DFT results

orthorhombic AsH3 (arsane) (No. 40) was studied in HSE06+D3(BJ), where its unit cell volume equals 236.7 Å³ and its number of formula units Z equals 4.
orthorhombic HfW2Si6 (hafnium tungsten silicide) (No. 21) was studied in optB86b-vdW, where its unit cell volume equals 257.9 Å³ and its number of atoms in the cell equals 18.
HgCdSSe (P63mc) was studied in HISS, where its unit cell volume equals 215.2 Å³ and its number of atoms in the cell equals 8.
Within MACE-MPA-0 (machine-learned potential), orthorhombic PtGeTe (No. 29) is found to have a unit cell volume (Z = 4) of 254.1 Å³.